{"compound": "AuScY2N", "space_group": "No. 123", "method": "r2SCAN", "ε″ (interband, 3 eV)": 8.2, "ε″ (interband, 5 eV)": 6.7}
{"compound": "NbZrSe4", "space_group": "No. 10", "method": "r2SCAN+rVV10", "ε″ (interband, 3 eV)": 4.0, "ε″ (interband, 5 eV)": 9.7}
{"compound": "AlZn3Ag2", "space_group": "No. 12", "method": "r2SCAN", "ε″ (interband, 0.5 eV)": 134, "ε″ (interband, 0.75 eV)": 98, "ε″ (interband, 1 eV)": 58, "ε″ (interband, 1.25 eV)": 40, "ε″ (interband, 1.5 eV)": 31, "ε″ (interband, 2 eV)": 21}
{"compound": "ordered Zr0.5Ti2.5Co2", "space_group": "No. 123", "method": "r2SCAN", "ε″ (interband, 3 eV)": 25, "ε″ (interband, 5 eV)": 8.8}
{"compound": "PdRh2Ge2", "space_group": "No. 127", "method": "r2SCAN", "ε″ (interband, 0.5 eV)": 41, "ε″ (interband, 0.75 eV)": 34, "ε″ (interband, 1 eV)": 33, "ε″ (interband, 1.25 eV)": 32, "ε″ (interband, 1.5 eV)": 24, "ε″ (interband, 2 eV)": 12}
{"compound": "Ir2TaHfSr", "space_group": "No. 119", "method": "r2SCAN", "ε″ (interband, 0.5 eV)": 55, "ε″ (interband, 0.75 eV)": 44, "ε″ (interband, 1 eV)": 22, "ε″ (interband, 1.25 eV)": 15, "ε″ (interband, 1.5 eV)": 13, "ε″ (interband, 2 eV)": 14}
{"compound": "AgPt5Mg6", "space_group": "No. 10", "method": "r2SCAN", "ε″ (interband, 3 eV)": 8.7, "ε″ (interband, 5 eV)": 4.5}
{"compound": "CuSeS", "space_group": "No. 198", "method": "r2SCAN", "ε″ (interband, 3 eV)": 8.7, "ε″ (interband, 5 eV)": 5.8}